DFT results

ScPSe3S (space group P-1), interstitial Sc, in the growth that favours it most by r2SCAN+rVV10 with HSE06 band edges -> formation energy with Fermi level in mid gap 2.80 eV
TlDySe2 (space group No. 166), F_Se, defect formation energy minimized over growth conditions by r2SCAN+rVV10 with HSE06 band edges -> formation energy with Fermi level in mid gap 1.54 eV
Ag2GeS3 (space group No. 36), Cl_S, 8b (0.16 0.2 0.39), allowed μi giving the lowest defect E_form by r2SCAN with HSE06 band edges (remark: further charges may be stable) -> formation energy with Fermi level in mid gap 0.46 eV
BiCuPtS3 (space group P212121), interstitial S, in the growth that favours it most by r2SCAN with HSE06 band edges (remark: further charges may be stable) -> formation energy with Fermi level in mid gap 1.81 eV
2-MnP4 (space group P-1), P vacancy, site 2i at 0.3 0.65 0.42, in the growth that favours it most by r2SCAN with HSE06 band edges (remark: further charges may be stable) -> formation energy with Fermi level in mid gap 2.39 eV
Hf3ZrS8 (space group No. 166), H_i, defect formation energy minimized over growth conditions by r2SCAN+rVV10 with HSE06 band edges -> formation energy with Fermi level in mid gap 0.77 eV
CdAl4As4Se (space group No. 160), C_As, 3a site at x = 0, y = 0, z = 0.85, growth conditions giving the lowest defect formation energy by r2SCAN with HSE06 band edges -> formation energy with Fermi level in mid gap 1.19 eV
Cd3TeS2 (space group No. 43), Te_Cd, 16b (0.02 0.08 0.51), allowed μi giving the lowest defect E_form by r2SCAN+rVV10 with HSE06 band edges -> formation energy with Fermi level in mid gap 1.73 eV
AgGaSiS4 (space group I-4), S vacancy, in the growth that favours it most by r2SCAN with HSE06 band edges -> formation energy with Fermi level in mid gap 1.58 eV
Hg2Ge2AsP3 (space group No. 5), v_As, defect formation energy minimized over growth conditions by r2SCAN with HSE06 band edges -> formation energy with Fermi level in mid gap 1.39 eV
SrAl2Se4 (space group No. 66), Li_Sr, defect formation energy minimized over growth conditions by r2SCAN+rVV10 with HSE06 band edges (remark: further charges may be stable) -> formation energy with Fermi level in mid gap 0.01 eV
SrMg2As2 (space group No. 164), Al_Mg, defect formation energy minimized over growth conditions by r2SCAN+rVV10 with HSE06 band edges (remark: further charges may be stable) -> formation energy with Fermi level in mid gap -0.03 eV
rock-salt CaSe (space group Fm-3m), F on Se's site, in the growth that favours it most by r2SCAN+rVV10 with HSE06 band edges -> formation energy with Fermi level in mid gap 0.10 eV
β-TeO3, S_O, in equilibrium with the host's decomposition products by r2SCAN with HSE06 band edges (remark: further charges may be stable) -> formation energy with Fermi level in mid gap 5.63 eV
cubic perovskite BaZrO3, K_Ba, defect formation energy minimized over growth conditions by r2SCAN with HSE06 band edges (remark: further charges may be stable) -> formation energy with Fermi level in mid gap -0.70 eV
ZrCuSiAs-type LaZnAsO (space group No. 129), La_Zn, defect formation energy minimized over growth conditions by r2SCAN with HSE06 band edges -> formation energy with Fermi level in mid gap 2.60 eV
Na6MgS4 (space group No. 186), Li_Mg, defect formation energy minimized over growth conditions by r2SCAN with HSE06 band edges -> formation energy with Fermi level in mid gap 0.22 eV
gittinsite (CaZrSi2O7), F_O, Wyckoff position 4c at (0.12, 0.79, 0.28), growth conditions giving the defect its lowest formation energy by r2SCAN with HSE06 band edges (remark: further charges may be stable) -> formation energy with Fermi level in mid gap 0.20 eV
LaBiO4 (space group No. 15), F_O, 8f site at (0.16, 0.29, 0.66), in equilibrium with the host's decomposition products by r2SCAN with HSE06 band edges (remark: further charges may be stable) -> formation energy with Fermi level in mid gap -0.12 eV
Ca2MgO3 (space group No. 164), H_i, defect formation energy minimized over growth conditions by r2SCAN with HSE06 band edges -> formation energy with Fermi level in mid gap 1.42 eV
BaZn2Si2O7 (space group Cmcm), Al on Si's site, in the growth that favours it most by r2SCAN with HSE06 band edges (remark: further charges may be stable) -> formation energy with Fermi level in mid gap 1.14 eV
alpha-quartz SiO2 (space group P3221), interstitial Zn, in the growth that favours it most by r2SCAN with HSE06 band edges (remark: further charges may be stable) -> formation energy with Fermi level in mid gap 2.76 eV
Ag2CdSnSe2S2 (space group Fmm2), Sr on Ag's site, in the growth that favours it most by r2SCAN+rVV10 with HSE06 band edges -> formation energy with Fermi level in mid gap 1.25 eV
Cd4Te3Se (space group No. 25), Li_Cd, 1b (0 0.5 0.04), allowed μi giving the lowest defect E_form by r2SCAN+rVV10 with HSE06 band edges (remark: further charges may be stable) -> formation energy with Fermi level in mid gap 0.29 eV